First-principles data

LAK predicts that orthorhombic FeLuO3 has a unit cell volume of 224.2 Å³ and a number of formula units Z of 4.
PET-OMAD-S (machine-learned potential) gives Sn2Si5C [Cm] a unit cell volume of 320.3 Å³ and a number of atoms in the cell of 16.